Simulation summary

Task: estimate the HSE06 result for Pb1 S7 Zn6 (R3m, No. 160) (fixed CdZn₆S₇ cell).
Answer: computed band-gap energy 1.48 eV

Q: What does r2SCAN give for zabuyelite (lithium carbonate) (C2/c, No. 15)?
A: The maximum polar LO phonon wavenumber is 1624 cm-1.

Q: What does HSE06 give for As on Ga's site next to Mg on Ga's site in zinc-blende GaAs (F-43m) (remark: shallow levels aren't counted)?
A: The most positive stable net charge is 1 e and the lower limit of the stable charge-state range is -1 e.

Q: What does r2SCAN give for CoMg deposited on HfO₂ (remark: a learned potential made the glass)?
A: The Φ_m,vac (separated metal slab) is 3.428 eV and the rigid work of separation is 1.927 J/m2.

Task: estimate the r2SCAN result for Ag1 Ba1 (Pnma, No. 62).
Answer: T_c using a Morel–Anderson pseudopotential μ* of 0.10 0.00 K and T_c using a Morel–Anderson pseudopotential μ* of 0.16 0.00 K

Q: What does HSE06 give for Sn1 Sr1 Te2 (Cm, No. 8)?
A: The computed E_g (direct) is 1.095 eV and the hole eff. mass (directional harmonic avg.) is 0.184 m_0.

Q: What does r2SCAN give for Ag2 Al2 Ge1 Ta1 (I4/mmm, No. 139) (fixed TaNi₂Al₂Ge cell)?
A: The ⟨d_NN⟩ is 2.576 Å and the mean Ag-site bond distance (CN = 8) is 2.581 Å.

Task: estimate the r2SCAN result for At1 Eu1 H1 O1 (Pnma, No. 62).
Answer: VB1–VB2 splitting in the spin channel of the VBM 0.00 eV and energy separation between the spin-up and spin-down valence-band maxima 2.85 eV

Task: estimate the r2SCAN+rVV10 result for RhTe(101̄0) on an InGaN₂(100) [wurtzite (11-20)] substrate (remark: this method failed a lab check: work of separation).
Answer: work of separation 0.59 J/m2

Q: What does r2SCAN with HSE06 band edges give for N vacancy in Mg2PN3 (Cmc21) (site 8b at 0.14 0.2 0.55) (remark: further charges may be stable)?
A: The double donor level (+1/+2) above E_v is 0.24 eV, the double donor level (+1/+2) below E_c is 4.82 eV, the donor level (0/+1) above E_v is 3.29 eV, the donor level (0/+1) below E_c is 1.78 eV, the acceptor level (-1/0) above E_v is 4.13 eV and the acceptor level (-1/0) below E_c is 0.94 eV.

Q: What does r2SCAN give for N3 Sc1 Zr2 (Pnnm, No. 58)?
A: The ρ(300 K) is 35.4 μΩ cm.

Q: What does vdW-DF-C09 give for Al4 Ga1 Sb5 (I4̄m2, No. 119) (remark: doubtful: it includes the strain energy of another functional's geometry)?
A: The E_form is -0.13 eV/atom.

Task: estimate the PBEsol result for Ga2Al2N3P (R3m) (-1% biaxial strain in the (0001) plane).
Answer: electronic density of states near the Fermi level (within about 0.2 eV) 0.132 states/eV per atom, E_strained − E_unstrained 1.758 meV/atom and avg. in-plane stress (+ = tension) -2.129 GPa

Task: estimate the r2SCAN+SOC result for greenockite (cadmium sulfide).
Answer: spin splitting ΔE_VB 0.00 meV and conduction-band spin splitting 0.00 meV

Task: estimate the r2SCAN result for Ca2 Na2 O6 Os1 (C2/m, No. 12).
Answer: energy above the hull (EAH) 60 meV/atom, cohesive energy 4.97 eV/atom, D_calc 4.44 g cm⁻³ and spin-orbit-corrected formation energy per atom -2.114 eV/atom

Q: What does r2SCAN give for Zn2SiO4-III (Pnma)?
A: The RMS atomic displacement (O, a axis, 298 K) is 0.094 Å, the RMS atomic displacement (O, b axis, 298 K) is 0.088 Å and the u_rms of O along c at 298 K is 0.091 Å.

Task: estimate the r2SCAN result for Ca1 Ga1 In2 Pd4 (R3̄m, No. 166).
Answer: absorption cross section per unit volume of a small sphere in water from 400 to 700 nm 30 μm²/μm³ and absorption cross section per unit volume of a small sphere in water from 700 to 1350 nm 3.9 μm²/μm³

Q: What does r2SCAN+rVV10 give for C22H26Br2N2O2 (P-1)?
A: The average Bader volume of C is 9.0 Å³, the average Bader volume of H is 6.3 Å³, the average Bader volume of O is 16.7 Å³, the average Bader volume of N is 14.4 Å³ and the average Bader volume of Br is 37.8 Å³.

Q: What does HSE06 give for N2 Se1 Te2 Y4 (C2/m, No. 12)?
A: The computed band-gap energy is 1.08 eV.

Task: estimate the r2SCAN result for Hf3 Ni2 Ru1 (P4/mmm, No. 123).
Answer: unscreened plasma energy of the conduction electrons 4.62 eV, minimum unscreened ħω_p over polarizations 4.00 eV, energy of the lowest-lying plasmon 13.63 eV, solar-weighted absorptance of an optically thick sample 44 %, daylight transmission at 10 nm thickness 31 % and hyperbolic spectral bandwidth Δ(ħω) 0.00 eV

Q: What does r2SCAN+SOC give for F1 K2 O10 Sc1 Si4 (I4/m, No. 87)?
A: The spin splitting ΔE_VB is 0.00 meV, the k-linear spin-splitting coefficient of the valence band is 0.00 eV Å, the conduction-band spin splitting is 0.00 meV and the conduction-band spin-splitting constant α is 0.00 eV Å.

Q: What does HSE06 give for Pb3SnTe4 (Pm-3m)?
A: The computed smallest direct band-gap energy E_g,dir is 0.36 eV.

Q: What does HSE06+D3(BJ) give for an isolated sheet of Hg1 Se2 Sn1 (bilayer, 0° twist, Se atop Sn) (remark: doubtful)?
A: The ionization energy is 4.32 eV.

Task: estimate the r2SCAN+rVV10 result for Al1 I4 Y1 (C2/m, No. 12) (fixed YGaI₄ cell).
Answer: computed band-gap energy 0.55 eV

Q: What does HSE06 give for Hf2CoCuSn2 (I-42d)?
A: The computed band-gap energy is 0.43 eV.

Q: What does r2SCAN give for Sr3Rh7Sn2 (R-3m)?
A: The main component V_zz of the EFG tensor at Sn is -21.1 ×10²¹ V/m² and the EFG asymmetry parameter η at the Sn site is 0.00.

Q: What does r2SCAN give for B2 Eu2 Mg1 O6 (C2/m, No. 12)?
A: The n-type DOS effective mass is 0.64 m_0, the conduction band effective density of states N_c at 300 K is 1.3e+19 per cm³, the separation between the lowest conduction band and the next one of the same spin is 0.67 eV, the energy separation to the opposite-spin conduction band minimum is 0.68 eV, the hole eff. mass is 11 m_0 and the hole density-of-states effective mass is 12 m_0.

Q: What does r2SCAN give for Al1 B12 Mg2 Sc3 (P6/mmm, No. 191)?
A: The net spin moment is 0.00 μ_B/atom.

Q: What does r2SCAN give for Ir2 Pt1 Ti1 (P4/mmm, No. 123)?
A: The electronic density of states at the Fermi level N(E_F) is 0.35 per eV per atom.

Task: estimate the r2SCAN result for Al1 Cu7 Y2 (P4̄m2, No. 115).
Answer: resistivity–mean free path product along the worst axis 19.7 ×10⁻¹⁶ Ω m²

Q: What does SCAN give for Br1 Cl1 Cs1 O8 Rb1 (R3m, No. 160)?
A: The computed E_g (direct) is 4.235 eV.

Task: estimate the r2SCAN+SOC result for Au1 Ga1 O2 (R3̄m, No. 166) (remark: The undoped crystal's own electrons and holes change the coefficient by 10 μV/K or more up to 10¹⁸ per cm³ at 300 K, up to 10²⁰ at 600 K and up to 10²⁰ at 900 K, and the second set's often at heavier doping and lower temperature too. Those values hang on the gap, and on giving electrons and holes the same relaxation time. r2SCAN usually makes a gap too narrow. HSE06 gives these bands a gap of 0.94 eV).
Answer: Seebeck coefficient S_a of the undoped material at 300 K 227 μV K⁻¹, Seebeck coefficient S_a of the undoped material at 600 K 170 μV K⁻¹, Seebeck coefficient S_a of the undoped material at 900 K 143 μV K⁻¹, thermopower S (undoped, c direction, 300 K) -238 μV K⁻¹, thermopower S (undoped, c direction, 600 K) -166 μV K⁻¹ and thermopower S (undoped, c direction, 900 K) -153 μV K⁻¹